compound  symmetry  theory  remark  result
BeFeBF7  P1, #1  r2SCAN+U  -  unit cell volume (Z = 1) 137.9 Å³
cadmium zinc telluride CdZnTe2  Pmn2_1, #31  PET-MAD-S 1.6+D3(BJ) (machine-learned potential)  -  unit cell volume 248.6 Å³; number of formula units Z 2
magnesium cadmium mercury selenide MgCd2Hg2Se5  C222_1, #20  PBEsol  doubtful: it relaxed to a cell whose proportions differ from the given one's by over 8%  unit cell volume 1124 Å³; number of atoms in the cell 40
ZnGa2S4  R-3m  rev-vdW-DF2  -  unit cell volume (hexagonal axes) 429.2 Å³; number of formula units Z 3
Ti-Ta-Ni-Al compound TiTa2NiAl8  Fmmm, #69  r2SCAN  -  unit cell volume (Z = 8) 1466 Å³
gallium rhodium fluoride GaRhF6  R-3, #148  HSE06  -  unit cell volume (hexagonal axes, 24 atoms) 290.9 Å³
Ni2PAsS2  P2_1, #4  PBE  -  unit cell volume 178.7 Å³; number of atoms in the cell 12
A15 Nb3Sn  Pm-3n  HSE12  -  unit cell volume (Z = 2) 147.1 Å³
CdAg2GeSe4  Pna2_1, #33  r2SCAN  -  unit cell volume (32 atoms) 846.4 Å³
Ti3Ru5RhAl3  P4mm  PBE  -  unit cell volume (12 atoms) 169.5 Å³
Cu-Ag-Zn compound CuAg6Zn5  Immm, #71  r2SCAN  -  unit cell volume (Z = 2) 368.4 Å³; volume per atom 15.35 Å³
body-centered cubic elemental ruthenium  -  EAM (force field)  -  unit cell volume 26.75 Å³; number of atoms in the cell 2
cubic TaSrO3  -  r2SCAN  -  unit cell volume (Z = 1) 65.80 Å³; volume per atom 13.16 Å³
Li-Cu-Al compound LiCuAl  P6_3/mmc, #194  PBEsol  -  unit cell volume (Z = 2) 80.82 Å³
Au-Ga compound AuGa2  Fm-3m, #225  vdW-DF-C09  -  unit cell volume 233.7 Å³; number of atoms in the cell 12
Fe-Co-Ni compound FeCo10Ni  Pmm2, #25  EAM (force field)  -  unit cell volume (Z = 1) 133.6 Å³
potassium cadmium phosphide K4CdP2  R-3m, #166  PBE  -  unit cell volume (hexagonal axes, 21 atoms) 774.7 Å³; volume per atom 36.89 Å³
Pb2Hf3O8  C2/m  r2SCAN  -  unit cell volume 412.9 Å³; number of atoms in the cell 26; volume per atom 15.88 Å³
Cs2ReOF4  P4/mmm  PBE  -  unit cell volume 181.5 Å³; number of atoms in the cell 8
MnOs  P-6m2  r2SCAN  -  unit cell volume 27.34 Å³; number of formula units Z 1
B20 MnSi  P213  r2SCAN0  -  unit cell volume (Z = 4) 111.0 Å³; volume per atom 13.87 Å³
Ga2Al2HgSb4Te  Pm, #6  r2SCAN  -  unit cell volume (20 atoms) 606.1 Å³; volume per atom 30.30 Å³
rock-salt NaBr  Fm-3m  r2SCAN  -  unit cell volume (8 atoms) 207.7 Å³
CaZr2SO8  Cmmm  MACE-MPA-0 (machine-learned potential)  -  unit cell volume 287.0 Å³; number of formula units Z 2